Calculated properties

Within GGA-PBEsol, CaCdNH (space group P63mc) is found to have a conventional cell volume (Z = 2) of 117.2 Å³.
trigonal CdZn<sub>3</sub>S<sub>3</sub>Te (space group P3m1, no. 156) was studied in r²SCAN, where its conventional cell volume (8 atoms) equals 183.8 Å³.
Within GGA-PBEsol, orthorhombic BeHg<sub>2</sub>Te<sub>3</sub> (space group Cmc2<sub>1</sub>, no. 36) is found to have a conventional cell volume (24 atoms) of 707.8 Å³.
cubic ThRhAs (space group F-43m, no. 216) was studied in HSE, where its conventional cell volume equals 270.1 Å³ and its number of formula units Z equals 4.
Within r²SCAN+rVV10, monoclinic Y<sub>3</sub>Sc<sub>2</sub>AlN<sub>6</sub> (space group C2/m, no. 12) is found to have a conventional cell volume of 298.9 Å³ and a number of atoms in the cell of 24.
Within GGA-PBE, monoclinic ZrW<sub>2</sub>Mo (space group P2/m, no. 10) is found to have a conventional cell volume (4 atoms) of 68.40 Å³ and a volume per atom of 17.10 Å³.
tetragonal Co<sub>3</sub>Pt<sub>2</sub>Mn<sub>2</sub> (space group I4/mmm, no. 139) was studied in GGA-PBE, where its conventional cell volume equals 172.1 Å³ and its number of atoms in the cell equals 14.
Within vdW-DF-cx, cubic Fe<sub>2</sub>MnGa (space group Fm-3m, no. 225) is found to have a conventional cell volume (16 atoms) of 177.6 Å³ and a volume per atom of 11.10 Å³.
rhombohedral CuAgS<sub>2</sub>C<sub>2</sub>O<sub>6</sub>F<sub>6</sub> (space group R3, no. 146) was studied in LDA, where its conventional cell volume (hexagonal axes) equals 671.4 Å³, its number of formula units Z equals 3 and its volume per atom equals 12.43 Å³.
Within optB88-vdW, Au2InGaSe4 (space group I-42m) is found to have a conventional cell volume (16 atoms) of 437.4 Å³.
Within r²SCAN, Rh4Si3P (space group Pm) is found to have a conventional cell volume (Z = 1) of 110.6 Å³ and a volume per atom of 13.82 Å³.
tetragonal AgCuAl<sub>2</sub> (space group P4mm, no. 99) was studied in EAM (force field), where its conventional cell volume (Z = 1) equals 62.54 Å³.
Eu5Sn2P6 (space group Pbam) was studied in PBE+U, where its conventional cell volume equals 689.0 Å³ and its number of atoms in the cell equals 26.
Within GGA-PBEsol, Ru (space group Fm-3m) is found to have a conventional cell volume of 53.48 Å³, a number of atoms in the cell of 4 and a volume per atom of 13.37 Å³.
hexagonal GdRu<sub>2</sub> (space group P6<sub>3</sub>/mmc, no. 194) was studied in revPBE+D3, where its conventional cell volume equals 207.2 Å³ and its number of atoms in the cell equals 12.
wurtzite magnesium telluride was studied in GGA-PBEsol, where its conventional cell volume (4 atoms) equals 133.3 Å³ and its volume per atom equals 33.33 Å³.
hexagonal Mo<sub>2</sub>TiN<sub>3</sub> (space group P-6m2, no. 187) was studied in GGA-PBEsol, where its conventional cell volume (Z = 1) equals 58.40 Å³.
orthorhombic Zr<sub>3</sub>ZnP (space group Cmcm, no. 63) was studied in GAM (remark: doubtful: it relaxed to a cell whose proportions differ from the given one's by over 8%), where its conventional cell volume (Z = 4) equals 400.0 Å³ and its volume per atom equals 20.00 Å³.
LiMgAs (space group F-43m) was studied in r²SCAN, where its conventional cell volume equals 233.4 Å³, its number of formula units Z equals 4 and its volume per atom equals 19.45 Å³.
Within LDA, monoclinic Na<sub>4</sub>GaI<sub>5</sub> (space group C2/m, no. 12) is found to have a conventional cell volume (Z = 2) of 630.2 Å³ and a volume per atom of 31.51 Å³.
Within r²SCAN, tetragonal TiNbCN (space group I4<sub>1</sub>md, no. 109) is found to have a conventional cell volume (16 atoms) of 167.1 Å³.
Within r²SCAN, tetragonal CsBa<sub>7</sub>Ta<sub>4</sub>Nb<sub>4</sub>O<sub>24</sub> (space group P4mm, no. 99) is found to have a conventional cell volume of 551.2 Å³ and a number of atoms in the cell of 40.
tetragonal Ti<sub>3</sub>RhMnCo (space group I4/mmm, no. 139) was studied in GGA-PBEsol, where its conventional cell volume equals 317.2 Å³ and its number of formula units Z equals 4.
trigonal Ca<sub>3</sub>SnI<sub>8</sub> (space group P3m1, no. 156) was studied in LDA, where its conventional cell volume equals 452.9 Å³ and its number of atoms in the cell equals 12.
Within r²SCAN, orthorhombic YPdSi (space group Pnma, no. 62) is found to have a conventional cell volume of 225.5 Å³, a number of atoms in the cell of 12 and a volume per atom of 18.79 Å³.
hexagonal Zr<sub>4</sub>AlB<sub>7</sub> (space group P-6m2, no. 187) was studied in GGA-PBEsol, where its conventional cell volume (12 atoms) equals 131.9 Å³.
rhombohedral Se<sub>4</sub>O<sub>9</sub> (space group R-3, no. 148) was studied in LDA, where its conventional cell volume (hexagonal axes) equals 934.6 Å³ and its number of atoms in the cell equals 78.
Within r²SCAN, rhombohedral ordered PbS<sub>0.2</sub>Te<sub>0.8</sub> (space group R-3m, no. 166) is found to have a conventional cell volume (hexagonal axes, 30 atoms) of 991.9 Å³.
Within r²SCAN+U, K3VO3 (space group C2/m) is found to have a conventional cell volume of 503.7 Å³ and a number of formula units Z of 4.
rhombohedral Sc<sub>2</sub>Co<sub>4</sub>H (space group R3m, no. 160) was studied in r²SCAN, where its conventional cell volume (hexagonal axes) equals 255.4 Å³ and its number of formula units Z equals 3.
Within r²SCAN, trigonal palladium metaarsenate (space group P-31m, no. 162) is found to have a conventional cell volume (Z = 1) of 95.13 Å³.
Within GGA-PBEsol, orthorhombic In<sub>4</sub>P<sub>2</sub>AsSb (space group Pmm2, no. 25) is found to have a conventional cell volume of 225.9 Å³ and a number of formula units Z of 1.